| Formula | Space group | System | Method | Remark | Result |
|---|---|---|---|---|---|
| CaRh3GaGe | P-6m2 | neutral vacant Ca site (VCa), 36-site supercell, all Δμ = 0 relative to the elemental phases | BLYP | doubtful: it includes the strain energy of another functional's geometry | formation energy 2.87 eV |
| indium sulfide | Cm | - | DFT-r2SCAN | - | powder d 12.9 pm/V; largest d with pump and harmonic polarised alike 23.5 pm/V; Miller ratio 0.064 pm/V |
| BaInAlTe4 | P4/nbm | - | r2SCAN+rVV10 | - | bulk over shear modulus 1.77; longitudinal sound speed 2.90 km/s; transverse sound speed 1.65 km/s; mean sound speed 1.83 km/s; Debye temperature 164 K; minimum lattice thermal conductivity 0.31 W/(m K) |
| La2Pd6Ga | R-3m | - | DFT-r2SCAN | - | bulk modulus 117 GPa |
| TlCu2AsBr6 | R-3 | - | DFT-HSE06 | - | calculated band gap 2.56 eV |
| KNaH4N2 | Pm | - | r2SCAN+D4 | - | mean electronic relative permittivity 2.564; long-wavelength refractive index (mean over directions) 1.601 |
| Li2Tl2GeTe4 | Fmm2 | - | r2SCAN+rVV10 | - | nearest neighbours (Ge–Te) 2.60 Å; nearest neighbours (Li–Te) 2.72 Å; nearest neighbours (Li–Tl) 3.49 Å |
| TiMn | Pm-3m | - | DFT-r2SCAN | - | bulk modulus 85 GPa |
| Ca6AgSi2 | Immm | - | DFT-r2SCAN | - | calculated band gap 0.00 eV |
| MgTi3N | Pm-3m | - | DFT-r2SCAN | - | root-mean-square Fermi velocity 3.18 10⁵ m/s; plasma frequency along a 3.25 eV; plasma frequency along b 3.25 eV; plasma frequency along c 3.25 eV |
| Cs3Tm11Te18 | C2/m | - | r2SCAN+rVV10 | - | electrons per atom (filled shells, Cs 5p) 6.0; band centre from the valence band top (filled shells, Cs 5p) -8.74 eV; electrons per atom (filled shells, Tm 5d) 1.9; electrons per atom (filled shells, Te 5s) 1.7; band centre from the valence band top (filled shells, Te 5s) -10.47 eV; electrons per atom (filled shells, Te 5p) 4.6 |
| SrV2O2F8 | C2/m | p-type transport | HSE06 + spin-orbit coupling | The holes are so heavy that they may hop rather than move in bands, which the calculation assumes | highest power factor over relaxation time (300 K) 23 ×10¹⁰ W/(m K² s); highest power factor over relaxation time (600 K) 26 ×10¹⁰ W/(m K² s); highest power factor over relaxation time (900 K) 24 ×10¹⁰ W/(m K² s) |
| tellurium trioxide | R-3 | - | r2SCAN+rVV10 | - | calculated least direct gap 3.25 eV |
| Mg3Zn2O5 | Immm | - | PET-OMat-S (machine-learned potential) | - | mean lattice thermal conductivity at 300 K 8.357 W/(m K); mean lattice thermal conductivity at 300 K with a single isotope of each element 8.489 W/(m K) |
| CrMo2F9 | Cmcm | - | r2SCAN+U | - | shear modulus 24 GPa; Young's modulus 57 GPa |
| PbTaF7 | P2_1/m | p-type transport | r2SCAN + spin-orbit coupling | - | Seebeck coefficient at 900 K (doping 1e+18 per cm³) 769 μV/K; Seebeck coefficient at 900 K (doping 1e+19 per cm³) 571 μV/K; Seebeck coefficient at 900 K (doping 1e+20 per cm³) 373 μV/K; Seebeck coefficient at 900 K (doping 1e+21 per cm³) 176 μV/K |